Task: estimate the HSE06 + spin-orbit coupling result for holes in SrCaHf₂O₆ (space group Imm2).
Answer: thermopower S with 1e+18 carriers/cm³ at 600 K 785 μV/K, thermopower S with 1e+19 carriers/cm³ at 600 K 587 μV/K, thermopower S with 1e+20 carriers/cm³ at 600 K 391 μV/K and thermopower S with 1e+21 carriers/cm³ at 600 K 211 μV/K

Task: estimate the HSE06 + spin-orbit coupling result for electrons in YAuGe (space group P63mc).
Answer: thermopower S with 1e+18 carriers/cm³ at 600 K -25 μV/K, thermopower S with 1e+19 carriers/cm³ at 600 K -27 μV/K, thermopower S with 1e+20 carriers/cm³ at 600 K -41 μV/K and thermopower S with 1e+21 carriers/cm³ at 600 K -80 μV/K

Q: What does r2SCAN + spin-orbit coupling give for holes in thorium diselenide (space group Pnma) (remark: The undoped crystal's own electrons and holes change the coefficient by 10 μV/K or more up to 10¹⁸ per cm³ at 900 K, and the second set's often at heavier doping and lower temperature too. Those values hang on the gap, and on giving electrons and holes the same relaxation time. r2SCAN usually makes a gap too narrow. HSE06 gives these bands a gap of 1.03 eV)?
A: The thermopower S with 1e+18 carriers/cm³ at 600 K is 570 μV/K, the thermopower S with 1e+19 carriers/cm³ at 600 K is 377 μV/K, the thermopower S with 1e+20 carriers/cm³ at 600 K is 211 μV/K and the thermopower S with 1e+21 carriers/cm³ at 600 K is 87 μV/K.

Q: What does HSE06 + spin-orbit coupling give for electrons in TeOF2 (space group P21)?
A: The thermopower S with 1e+18 carriers/cm³ at 600 K is -673 μV/K, the thermopower S with 1e+19 carriers/cm³ at 600 K is -475 μV/K, the thermopower S with 1e+20 carriers/cm³ at 600 K is -280 μV/K and the thermopower S with 1e+21 carriers/cm³ at 600 K is -110 μV/K.

Q: What does HSE06 + spin-orbit coupling give for holes in scheelite-type barium tungstate?
A: The thermopower S with 1e+18 carriers/cm³ at 600 K is 826 μV/K, the thermopower S with 1e+19 carriers/cm³ at 600 K is 627 μV/K, the thermopower S with 1e+20 carriers/cm³ at 600 K is 430 μV/K and the thermopower S with 1e+21 carriers/cm³ at 600 K is 235 μV/K.

Task: estimate the HSE06 + spin-orbit coupling result for free carriers (electrons) in Ca₃P₄ (space group Fdd2).
Answer: thermopower S with 1e+18 carriers/cm³ at 600 K -642 μV/K, thermopower S with 1e+19 carriers/cm³ at 600 K -444 μV/K, thermopower S with 1e+20 carriers/cm³ at 600 K -250 μV/K and thermopower S with 1e+21 carriers/cm³ at 600 K -85 μV/K

Q: What does r2SCAN + spin-orbit coupling give for free carriers (electrons) in Ag₃VSe₃S (space group R3m) (remark: The undoped crystal's own electrons and holes change the coefficient by 10 μV/K or more up to 10¹⁹ per cm³ at 600 K and up to 10²⁰ at 900 K, and the second set's often at heavier doping and lower temperature too. Those values, of which some even have their sign reversed, hang on the gap, and on giving electrons and holes the same relaxation time. r2SCAN usually makes a gap too narrow. HSE06 gives these bands a gap of 1.53 eV; The electrons are so heavy that they may hop rather than move in bands, which the calculation assumes)?
A: The thermopower S with 1e+18 carriers/cm³ at 600 K is -172 μV/K, the thermopower S with 1e+19 carriers/cm³ at 600 K is -644 μV/K, the thermopower S with 1e+20 carriers/cm³ at 600 K is -459 μV/K and the thermopower S with 1e+21 carriers/cm³ at 600 K is -258 μV/K.

Task: estimate the HSE06 + spin-orbit coupling result for holes in Ca4TiN4 (space group P-1).
Answer: thermopower S with 1e+18 carriers/cm³ at 600 K 716 μV/K, thermopower S with 1e+19 carriers/cm³ at 600 K 518 μV/K, thermopower S with 1e+20 carriers/cm³ at 600 K 322 μV/K and thermopower S with 1e+21 carriers/cm³ at 600 K 144 μV/K

Q: What does HSE06 + spin-orbit coupling give for free carriers (electrons) in Mo₂TeSe₂S (space group P3m1)?
A: The thermopower S with 1e+18 carriers/cm³ at 600 K is 16 μV/K, the thermopower S with 1e+19 carriers/cm³ at 600 K is 15 μV/K and the thermopower S with 1e+21 carriers/cm³ at 600 K is -10 μV/K.

Q: What does r2SCAN + spin-orbit coupling give for free carriers (electrons) in Zn₂PtO₄ (space group P4₃22)?
A: The thermopower S with 1e+18 carriers/cm³ at 600 K is -668 μV/K, the thermopower S with 1e+19 carriers/cm³ at 600 K is -470 μV/K, the thermopower S with 1e+20 carriers/cm³ at 600 K is -275 μV/K and the thermopower S with 1e+21 carriers/cm³ at 600 K is -102 μV/K.

Task: estimate the r2SCAN + spin-orbit coupling result for holes in barium thiocyanate (space group C2/c) (remark: The holes are so heavy that they may hop rather than move in bands, which the calculation assumes).
Answer: thermopower S with 1e+18 carriers/cm³ at 600 K 817 μV/K, thermopower S with 1e+19 carriers/cm³ at 600 K 619 μV/K, thermopower S with 1e+20 carriers/cm³ at 600 K 421 μV/K and thermopower S with 1e+21 carriers/cm³ at 600 K 225 μV/K

Task: estimate the HSE06 + spin-orbit coupling result for free carriers (electrons) in delafossite copper gallium oxide (space group R-3m).
Answer: thermopower S with 1e+18 carriers/cm³ at 600 K -488 μV/K, thermopower S with 1e+19 carriers/cm³ at 600 K -293 μV/K and thermopower S with 1e+20 carriers/cm³ at 600 K -120 μV/K

Task: estimate the HSE06 + spin-orbit coupling result for holes in BaUSi₂O₈ (space group Cmcm) (remark: The holes are so heavy that they may hop rather than move in bands, which the calculation assumes).
Answer: thermopower S with 1e+18 carriers/cm³ at 600 K 789 μV/K, thermopower S with 1e+19 carriers/cm³ at 600 K 591 μV/K, thermopower S with 1e+20 carriers/cm³ at 600 K 392 μV/K and thermopower S with 1e+21 carriers/cm³ at 600 K 192 μV/K

Task: estimate the HSE06 + spin-orbit coupling result for electrons in In3GaF6 (space group Fmmm).
Answer: thermopower S with 1e+18 carriers/cm³ at 600 K -630 μV/K, thermopower S with 1e+19 carriers/cm³ at 600 K -433 μV/K, thermopower S with 1e+20 carriers/cm³ at 600 K -243 μV/K and thermopower S with 1e+21 carriers/cm³ at 600 K -83 μV/K

Q: What does HSE06 + spin-orbit coupling give for holes in Rb₂CdO₂ (space group Pbcn) (remark: The holes are so heavy that they may hop rather than move in bands, which the calculation assumes)?
A: The thermopower S with 1e+18 carriers/cm³ at 600 K is 832 μV/K, the thermopower S with 1e+19 carriers/cm³ at 600 K is 634 μV/K, the thermopower S with 1e+20 carriers/cm³ at 600 K is 436 μV/K and the thermopower S with 1e+21 carriers/cm³ at 600 K is 240 μV/K.

Task: estimate the HSE06 + spin-orbit coupling result for free carriers (electrons) in BaYCuSeS₂ (space group Cmcm).
Answer: thermopower S with 1e+18 carriers/cm³ at 600 K -527 μV/K, thermopower S with 1e+19 carriers/cm³ at 600 K -331 μV/K and thermopower S with 1e+20 carriers/cm³ at 600 K -150 μV/K

Q: What does r2SCAN + spin-orbit coupling give for holes in Bi3Te2S (space group P-3m1) (remark: The undoped crystal's own electrons and holes change the coefficient by 10 μV/K or more up to 10¹⁹ per cm³ at 300 K, up to 10²⁰ at 600 K and up to 10²⁰ at 900 K, and the second set's often at heavier doping and lower temperature too. Those values hang on the gap, and on giving electrons and holes the same relaxation time. r2SCAN usually makes a gap too narrow. HSE06 gives these bands a gap of 0.04 eV)?
A: The thermopower S with 1e+19 carriers/cm³ at 600 K is 32 μV/K, the thermopower S with 1e+20 carriers/cm³ at 600 K is 74 μV/K and the thermopower S with 1e+21 carriers/cm³ at 600 K is 30 μV/K.

Q: What does HSE06 + spin-orbit coupling give for holes in gamma-stannous fluoride (space group P4₁2₁2)?
A: The thermopower S with 1e+18 carriers/cm³ at 600 K is 619 μV/K, the thermopower S with 1e+19 carriers/cm³ at 600 K is 421 μV/K, the thermopower S with 1e+20 carriers/cm³ at 600 K is 230 μV/K and the thermopower S with 1e+21 carriers/cm³ at 600 K is 80 μV/K.

Task: estimate the HSE06 + spin-orbit coupling result for free carriers (electrons) in Pd₃PtS₄ (space group P4₂/m).
Answer: thermopower S with 1e+18 carriers/cm³ at 600 K -527 μV/K, thermopower S with 1e+19 carriers/cm³ at 600 K -335 μV/K, thermopower S with 1e+20 carriers/cm³ at 600 K -158 μV/K and thermopower S with 1e+21 carriers/cm³ at 600 K -79 μV/K

Q: What does r2SCAN + spin-orbit coupling give for electrons in HIO3 (space group P212121)?
A: The thermopower S with 1e+18 carriers/cm³ at 600 K is -639 μV/K, the thermopower S with 1e+19 carriers/cm³ at 600 K is -441 μV/K, the thermopower S with 1e+20 carriers/cm³ at 600 K is -248 μV/K and the thermopower S with 1e+21 carriers/cm³ at 600 K is -93 μV/K.

Task: estimate the r2SCAN + spin-orbit coupling result for free carriers (electrons) in Sr₄Bi₂O (space group P2₁/m) (remark: The undoped crystal's own electrons and holes change the coefficient by 10 μV/K or more up to 10¹⁸ per cm³ at 600 K and up to 10¹⁹ at 900 K, and the second set's often at heavier doping and lower temperature too. Those values hang on the gap, and on giving electrons and holes the same relaxation time. r2SCAN usually makes a gap too narrow. HSE06 gives these bands a gap of 0.14 eV).
Answer: thermopower S with 1e+18 carriers/cm³ at 600 K -170 μV/K, thermopower S with 1e+19 carriers/cm³ at 600 K -144 μV/K and thermopower S with 1e+20 carriers/cm³ at 600 K -73 μV/K

Q: What does HSE give for free carriers (electrons) in DyRh₃C (space group Pm-3m)?
A: The thermopower S with 1e+18 carriers/cm³ at 600 K is -11 μV/K, the thermopower S with 1e+19 carriers/cm³ at 600 K is -11 μV/K, the thermopower S with 1e+20 carriers/cm³ at 600 K is -12 μV/K and the thermopower S with 1e+21 carriers/cm³ at 600 K is -16 μV/K.

Task: estimate the HSE06 + spin-orbit coupling result for electrons in P2S7 (space group P21/c).
Answer: thermopower S with 1e+18 carriers/cm³ at 600 K -676 μV/K, thermopower S with 1e+19 carriers/cm³ at 600 K -478 μV/K, thermopower S with 1e+20 carriers/cm³ at 600 K -280 μV/K and thermopower S with 1e+21 carriers/cm³ at 600 K -95 μV/K

Q: What does HSE06 + spin-orbit coupling give for free carriers (electrons) in lithiowodginite (LiTa₃O₈)?
A: The thermopower S with 1e+18 carriers/cm³ at 600 K is -678 μV/K, the thermopower S with 1e+19 carriers/cm³ at 600 K is -480 μV/K, the thermopower S with 1e+20 carriers/cm³ at 600 K is -284 μV/K and the thermopower S with 1e+21 carriers/cm³ at 600 K is -105 μV/K.